Simulation summary

formula & space group & theory & remark & result \\
\hline
GaV & P2$_{1}$/m, monoclinic & SevenNet-0 (machine-learned potential) & doubtful & unit cell volume 56.17 Å³; number of formula units Z 2; volume per atom 14.04 Å³ \\
TlLuC$_{2}$O$_{6}$ & R$\bar{3}$, rhombohedral & PBE0 & - & unit cell volume (hexagonal axes, 30 atoms) 446.1 Å³ \\
HfTi7 & P-6m2 & DFT (r2SCAN) & - & unit cell volume 143.7 Å³; number of atoms in the cell 8 \\
PrK$_{2}$SbS$_{4}$ & P2$_{1}$, monoclinic & r2SCAN+rVV10 & - & unit cell volume 439.0 Å³; number of formula units Z 2 \\
L10 NiPt & - & SevenNet-0 (machine-learned potential) & - & unit cell volume 26.77 Å³; number of formula units Z 1; volume per atom 13.38 Å³ \\
Zn$_{5}$CdCuSe$_{7}$ & R3m, rhombohedral & PET-OMat-S (machine-learned potential) & - & unit cell volume (hexagonal axes) 1010 Å³; number of formula units Z 3; volume per atom 24.04 Å³ \\
β-tin silicon & I4$_{1}$/amd, tetragonal & DFT (r2SCAN) & - & unit cell volume (4 atoms) 61.03 Å³ \\
CsBH4S4 & I-4 & DFT (r2SCAN) & - & unit cell volume (Z = 2) 386.6 Å³ \\
Cu$_{2}$InYTe$_{4}$ & P2/m, monoclinic & DFT (r2SCAN) & - & unit cell volume 225.5 Å³; number of atoms in the cell 8 \\
LiRhPdZn & F-43m & SCAN+rVV10 & - & unit cell volume 205.6 Å³; number of atoms in the cell 16; volume per atom 12.85 Å³ \\
Zr$_{2}$GeSiO$_{8}$ & I$\bar{4}$, tetragonal & DFT (PBE) & - & unit cell volume 249.8 Å³; number of atoms in the cell 24 \\
Mo$_{2}$SSe$_{3}$ & P3m1, trigonal & r2SCAN+D3(BJ) & - & unit cell volume 118.6 Å³; number of formula units Z 1 \\
SnGe & R$\bar{3}$m, rhombohedral & PET-MAD-S 1.6 (machine-learned potential) & - & unit cell volume (hexagonal axes) 348.6 Å³; number of formula units Z 6; volume per atom 29.05 Å³ \\
MnFePtNi & P4mm & MACE-MPA-0 (machine-learned potential) & not the ground state & unit cell volume 53.98 Å³; number of formula units Z 1 \\
KTa4W8N16 & P-3m1 & DFT (r2SCAN) & - & unit cell volume (Z = 1) 370.0 Å³ \\
WAl2B2 & Imm2 & DFT (PBEsol) & - & unit cell volume 124.3 Å³; number of atoms in the cell 10 \\
olivine-type Mg$_{2}$SiS$_{4}$ & Pnma, orthorhombic & r2SCAN+rVV10 & - & unit cell volume 554.1 Å³; number of atoms in the cell 28 \\
NaSbF6 & Fm-3m & PET-OMat-S (machine-learned potential) & - & unit cell volume 607.3 Å³; number of formula units Z 4 \\
Na$_{2}$H$_{8}$AsPO$_{10}$ & Pm, monoclinic & MACE-MPA-0 (machine-learned potential) & - & unit cell volume 236.6 Å³; number of formula units Z 1; volume per atom 10.76 Å³ \\
VTaC$_{2}$ & P$\bar{6}$m2, hexagonal & DFT (PBE) & - & unit cell volume (Z = 1) 42.19 Å³; volume per atom 10.55 Å³ \\
Co$_{3}$NiLa$_{4}$O$_{12}$ & P$\bar{1}$, triclinic & r2SCAN+U & - & unit cell volume 230.0 Å³; number of atoms in the cell 20 \\
Ti4Ru3Al & Pmmm & DFT (r2SCAN) & - & unit cell volume (Z = 1) 117.8 Å³ \\
Ir$_{3}$Ni & Pm$\bar{3}$m, cubic & DFT (PBEsol) & - & unit cell volume 53.32 Å³; number of atoms in the cell 4 \\
Pd$_{3}$Ba$_{2}$ & R$\bar{3}$m, rhombohedral & DFT (r2SCAN) & - & unit cell volume (hexagonal axes) 433.3 Å³; number of formula units Z 3 \\